DFT results

| Formula | Space group | Functional | Result |
|---|---|---|---|
| CuHf4Ge4 | C2/m | DFT-r2SCAN | C11 296 GPa; C12 80.7 GPa; C13 78.1 GPa; C22 235 GPa; C23 109 GPa; C33 238 GPa |
| Ni6Mg2N | Fm-3m | DFT-r2SCAN | V_zz at the Mg nucleus 0.00 ×10²¹ V/m²; V_zz at the Ni nucleus 3.57 ×10²¹ V/m²; η_Q(Ni) 0.00; Ni quadrupolar coupling constant C_Q (absolute value) 14.0 MHz; highest pure quadrupole resonance frequency of nickel 6.98 MHz; V_zz at the N nucleus 0.00 ×10²¹ V/m² |